When MoSiC2 in #160 is calculated with PET-OMAD-S (machine-learned potential), the shear modulus (Hill average) is 84.69 GPa, the Young's modulus (Hill average) is 224.6 GPa, the elastic constant C11 is 333.1 GPa, the elastic constant C12 is 132.3 GPa, the elastic constant C13 is 148.7 GPa and the elastic constant C33 is 431.1 GPa. We ran GGA-PBEsol on TiGeO4 in #65 and found that its shear modulus (Hill average) is 121.7 GPa, its Young's modulus (Hill average) is 309.7 GPa, its Poisson's ratio (Hill average) is 0.272, its longitudinal speed of sound in a polycrystal is 8.697 km/s and its transverse speed of sound in a polycrystal is 4.864 km/s.